{"formula": "C₃₄H₄₄", "sg": "P1̄, no. 2", "case": "at 1.5 GPa", "xc": "HSE06+D3", "calculated bandgap [eV]": 2.11}
{"formula": "Ca2PdPt4Ge3", "sg": "P-4m2", "xc": "r2SCAN", "D_calc [g cm⁻³]": 10.6}
{"formula": "Ce₂(CN₂)N₂", "sg": "P3̄m1, no. 164", "xc": "r2SCAN", "E_hull [meV atom⁻¹]": 0.0, "energy of cohesion [eV atom⁻¹]": 6.20, "D_calc [g cm⁻³]": 5.47}
{"formula": "Sn₄OS₃", "sg": "Pmn2₁, no. 31", "xc": "r²SCAN+rVV10 shifted to the HSE06 gap", "calculated excess of the optical onset over the energy gap [eV]": 0.73, "photon energy at which the direct absorption coefficient reaches 10 μm⁻¹ [eV]": 1.93, "α_direct at λ = 589 nm [per μm]": 16, "ideal PCE at 0.5 μm absorber thickness (direct transitions only) [%]": 13.7}
{"formula": "PdPtSb₂", "sg": "P3̄m1, no. 164", "xc": "r2SCAN", "real permittivity ε′ at 633 nm": -14, "imaginary relative permittivity (2nk) at 633 nm": 19}
{"formula": "indium monosulfide (InS)", "sg": "I4/mmm, no. 139", "xc": "r2SCAN", "remark": "has imaginary modes", "optical dielectric constant": 11.3, "optical index n": 3.36, "Δn": 0.280, "normal-incidence reflectivity from ε_∞": 0.293, "electronic polarizability α_e [Å³ per formula unit]": 8.26, "highest polar longitudinal optical phonon frequency [cm-1]": 299}
{"formula": "CsCl-type cesium bromide", "xc": "B3LYP", "polycrystalline shear modulus G [GPa]": 5.66, "tensile modulus (isotropic) [GPa]": 14.6, "isotropic Poisson's ratio": 0.289, "C11 [GPa]": 26.0, "C12 [GPa]": 4.3, "C13 [GPa]": 4.3, "experimental value": "shear modulus = 8.6 GPa, Young's modulus = 22.39 GPa (CsCl structure, polycrystal, 298 K, Voigt-Reuss-Hill average of single-crystal constants, from single-crystal elastic constants), Poisson's ratio = 0.259 (polycrystal, 300 K, Hill average computed from single-crystal elastic constants), C11 = 30.63 GPa (CsCl type, single crystal, 298 K, adiabatic), C12 = 8.4 GPa (CsCl type, single crystal, 298 K)"}
{"formula": "ordered HgGe₀.₅Si₀.₅P₂", "sg": "I4̄, no. 82", "xc": "HSE06+SOC", "intrinsic a-axis conductivity normalised by the relaxation time τ at 900 K [×10¹⁸ per Ω m s]": 0.00071, "undoped conductivity σ along lattice vector c divided by scattering time τ at 900 K [×10¹⁸ per Ω m s]": 0.00070}